First-principles data

Ge$_5$H$_2$I$_2$ in P$\bar{3}$m1 was studied in r2SCAN+D4, where its unit cell volume (Z = 1) equals 219.8 Å³.
Ni$_2$CoSi$_6$ in Immm was studied in DFT (PBEsol), where its unit cell volume (18 atoms) equals 228.8 Å³.
Within DFT (PBEsol), AlAu in Pm$\bar{3}$m is found to have a unit cell volume (Z = 1) of 31.97 Å³.
Within PET-OMat-S (machine-learned potential), AgPtBa$_6$ in Amm2 is found to have a unit cell volume of 761.4 Å³ and a number of atoms in the cell of 16.
Within MACE-MPA-0 (machine-learned potential), CaMgCr4O8 in F-43m (remark: not the ground state) is found to have a unit cell volume (56 atoms) of 647.1 Å³.
Within DFT (r2SCAN), BiLi$_2$Na in Fm$\bar{3}$m is found to have a unit cell volume (16 atoms) of 336.8 Å³.
NbB$_4$N$_4$ in P3m1 was studied in DFT (PBE), where its unit cell volume equals 65.34 Å³ and its number of formula units Z equals 1.
SrBe$_2$BO$_7$P in Pc was studied in DFT (r2SCAN), where its unit cell volume equals 247.0 Å³ and its number of atoms in the cell equals 24.
Within DFT (r2SCAN), ordered In$_{0.2}$Al$_{0.8}$N in R3m is found to have a unit cell volume (hexagonal axes, 30 atoms) of 341.7 Å³.
Within DFT (r2SCAN), Co$_6$LiGe$_6$ in P6/mmm is found to have a unit cell volume of 163.9 Å³ and a number of atoms in the cell of 13.
Within DFT (PBE), CdAlInO$_4$ in R3m is found to have a unit cell volume (hexagonal axes) of 265.8 Å³, a number of formula units Z of 3 and a volume per atom of 12.66 Å³.
Within r2SCAN+D3(BJ), C10Br8 in P21/c is found to have a unit cell volume (36 atoms) of 768.8 Å³.
Within DFT (r2SCAN), strontium iron niobate (Sr$_2$FeNbO$_6$) in Fm$\bar{3}$m (remark: not the ground state; doubtful: two programs disagree under PBEsol) is found to have a unit cell volume of 503.1 Å³ and a number of formula units Z of 4.
Within PBE+D3, wurtzite-stannite copper cadmium germanium sulfide in Pmn2$_1$ is found to have a unit cell volume of 313.1 Å³, a number of formula units Z of 2 and a volume per atom of 19.57 Å³.
Rb2PdSe2S4 in P42/m was studied in r2SCAN+rVV10, where its unit cell volume equals 478.6 Å³, its number of formula units Z equals 2 and its volume per atom equals 26.59 Å³.
Within PET-OMat-S (machine-learned potential), GaPtV in P6$_3$/mmc (remark: not the ground state) is found to have a unit cell volume (6 atoms) of 88.67 Å³.
W$_2$Cr$_2$N$_5$ in I4/mmm was studied in DFT (r2SCAN), where its unit cell volume (Z = 2) equals 181.4 Å³.
Mo$_3$Ta in Fm$\bar{3}$m was studied in PET-OMAD-S (machine-learned potential), where its unit cell volume (Z = 4) equals 252.8 Å³ and its volume per atom equals 15.80 Å³.
L12-ordered AuFe$_3$ was studied in DFT-LDA, where its unit cell volume (4 atoms) equals 48.98 Å³ and its volume per atom equals 12.25 Å³.
Al$_4$In$_2$P$_3$As$_3$ in Cm was studied in DFT (r2SCAN), where its unit cell volume (24 atoms) equals 559.0 Å³.
Within DFT (r2SCAN), InZnSrP$_2$ in R$\bar{3}$m is found to have a unit cell volume (hexagonal axes) of 702.9 Å³, a number of atoms in the cell of 30 and a volume per atom of 23.43 Å³.
Li2ReO3 in R-3c was studied in MACE-MPA-0 (machine-learned potential) (remark: not the ground state), where its unit cell volume (hexagonal axes, Z = 6) equals 334.7 Å³ and its volume per atom equals 9.297 Å³.
CdMgSSe in P3m1 was studied in PET-MAD-S 1.6+D3(BJ) (machine-learned potential), where its unit cell volume equals 304.5 Å³, its number of formula units Z equals 3 and its volume per atom equals 25.38 Å³.
SnRbCsClI$_5$ in Imm2 was studied in DFT (PBEsol), where its unit cell volume equals 740.1 Å³, its number of atoms in the cell equals 18 and its volume per atom equals 41.11 Å³.
VCrTe$_4$ in P2/m was studied in r2SCAN+rVV10, where its unit cell volume equals 155.8 Å³ and its number of atoms in the cell equals 6.
PdNi$_3$La$_2$Sb$_4$ in P$\bar{4}$m2 was studied in DFT (r2SCAN), where its unit cell volume equals 208.8 Å³ and its number of formula units Z equals 1.
Within DFT (PBE), Co$_9$TbMg$_2$ in P6$_3$/mmc is found to have a unit cell volume (24 atoms) of 324.5 Å³.
Within PET-OMat-S (machine-learned potential), HfTiZr$_2$N$_4$ in P3m1 is found to have a unit cell volume (8 atoms) of 91.48 Å³.
Hg$_2$Zn$_2$Se$_2$STe in Pm was studied in DFT (PBEsol), where its unit cell volume equals 206.9 Å³ and its number of formula units Z equals 1.
Ga$_2$In$_3$As$_4$P in Cm was studied in r2SCAN+D3(BJ), where its unit cell volume equals 503.0 Å³ and its number of formula units Z equals 2.
Within DFT (r2SCAN), CaC2O5 in R-3c is found to have a unit cell volume (hexagonal axes, 48 atoms) of 464.2 Å³.
Within SevenNet-0 (machine-learned potential), Sn$_2$Ca$_4$SeS$_7$ in Pm is found to have a unit cell volume of 332.2 Å³ and a number of atoms in the cell of 14.